DFT results

r2SCAN run on Cs4SrPu3O12 (Im-3m) finished: mean electron effective mass = 3.50 m_e
r2SCAN run on Ba₃Ca₂P₃O₁₂F (P6₃/m, hexagonal) finished: mean electron effective mass = 0.54 m_e
r2SCAN+rVV10 run on C₆H₁₂Cl₄N₂O₂Sn (P1̄, triclinic) finished: mean electron effective mass = 3.80 m_e
r2SCAN run on ordered CdSe₀.₈Te₀.₂ (R3m, rhombohedral) finished: mean electron effective mass = 0.09 m_e